Computed values

DFT-r2SCAN gives a (101) slab of orthorhombic SrRh<sub>2</sub>B<sub>2</sub> (strontium rhodium boride) [Fddd] a surface energy per unit area of 1.43 J/m².

r²SCAN+rVV10 shifted to the HSE06 gap gives K2AgSnCl8 [P-1] an index of refraction at 589 nm for light polarized 48° from the c-axis of 1.72, a real part of the refractive index at 589 nm with the electric field 41° off the b axis of 1.91 and a real part of the refractive index at 589 nm with the electric field 51° off the b axis of 2.01.

DFT-HSE06 predicts that chalcopyrite copper gallium diselenide has a calculated energy band gap of 1.37 eV. Experimentally, CuGaSe2 (I-42d) has a band gap of 1.68 eV (chalcopyrite, 300 K).

r²SCAN shifted to the HSE06 gap predicts that monoclinic NaLi<sub>2</sub>Np<sub>3</sub>Se<sub>6</sub> (sodium lithium neptunium selenide) [C2/m] has a calculated absorption onset relative to the band gap of 0.16 eV, an absorption threshold for vertical transitions at α = 10 μm⁻¹ of 2.14 eV, an α at 589 nm (direct transitions only) of 8.7 per μm and a photovoltaic efficiency limit of a 0.5 μm film from direct optical transitions of 27.4 %.